Task: estimate the r²SCAN+U+rVV10 result for MnSn2Cl6 in P42/mnm.
Answer: average QTAIM charge of Mn 1.47 e, average QTAIM charge of Sn 1.37 e and average QTAIM charge of Cl -0.70 e

Q: What does r²SCAN+rVV10 give for Rb3PrTb2Te6 in C2/m?
A: The average QTAIM charge of Rb is 0.78 e, the average QTAIM charge of Pr is 1.79 e, the average QTAIM charge of Tb is 1.80 e and the average QTAIM charge of Te is -1.29 e.